compound, symmetry, theory, result
tetragonal Au4TaZn5, P4/mmm, r²SCAN, per-atom electron population of the occupied Ta(5d) states 4.5; DOS-weighted average of E − E_F over occupied Ta 5d states -2.12 eV; per-atom electron population of the occupied Au(5d) states 9.8; DOS-weighted average of E − E_F over occupied Au 5d states -5.16 eV; per-atom electron population of the occupied Zn(3d) states 10; DOS-weighted average of E − E_F over occupied Zn 3d states -7.80 eV
orthorhombic CrW2, Cmcm, r²SCAN, bulk elastic modulus 301 GPa
trigonal ordered K1.5Na0.5FeO4, P-3m1, r2SCAN+U, paramagnetic Curie–Weiss temperature -11 K
tetragonal Al5RuY, P4/mmm, r²SCAN, density of states at the Fermi energy 0.32 per eV per atom